First-principles data

r2SCAN+rVV10 predicts that MgSrBaSb2 (space group Cmc2_1, #36) (at 300 K) has an a-axis lattice thermal conductivity of a single 100 nm grain of 1.9 W/m·K, a lattice thermal conductivity κ_L of an individual 100 nm crystallite along the b axis of 1.0 W/m·K and a lattice thermal conductivity κ_L of an individual 100 nm crystallite along the c axis of 1.3 W/m·K.
PBEsol predicts that NbSbO5 (space group P4/nmm, #129) has a mean atomic volume of 14.1 Å3/atom.
PBEsol gives In5P3Sb2 (space group R3m, #160) (remark: doubtful) a c-axis lattice thermal conductivity at 300 K of 6.228 W/m·K.
r2SCAN gives BeO (space group P4_2/mnm, #136) (at 300 K) a median mean free path of heat-carrying phonons of 110 nm, a median group velocity v_g of the heat carriers of 6.5 km/s and a median phonon scattering time for heat-carrying modes of 16 ps.
r2SCAN predicts that UNiBaS3 (space group Cmcm, #63) has a total magnetic moment per atom of 0.33 μ_B/atom.
r2SCAN+rVV10 predicts that a tetragonal Si3Ge (110) [diamond structure (100)]/orthorhombic AgCuS (010) stack has a shortest nearest-neighbor distance across the interface of 2.20 Å and an interfacial dipole shift of -0.521 eV.
r2SCAN predicts that Li4SeO5 (space group C2/c, #15) (at 300 K) has a median mean free path of heat-carrying phonons of 45 nm, a median group velocity v_g of the heat carriers of 3.9 km/s and a median phonon scattering time for heat-carrying modes of 10 ps.
r2SCAN+U predicts that IrFeCuO6 (space group C2/c, #15) has a mean atomic volume of 10.5 Å3/atom.
LDA predicts that GaAl3S4Te2 (space group Cm, #8) has a ΔE_f of -0.79 eV per atom.
r2SCAN+rVV10 predicts that TiS2 (space group P6_3mc, #186) has a calculated direct band gap of 0.615 eV.
r2SCAN predicts that In4Pd3Ir (space group P4/mmm, #123) has an absorption cross section per unit volume of a small sphere in water from 400 to 700 nm of 24 μm²/μm³ and an absorption cross section per unit volume of a small sphere in water from 700 to 1350 nm of 6.9 μm²/μm³.
PET-MAD-S 1.6 (machine-learned potential) gives SnCs2Cl2At2 (space group I4/mmm, #139) (at 1 GPa) a mean atomic volume of 41.5 Å3/atom.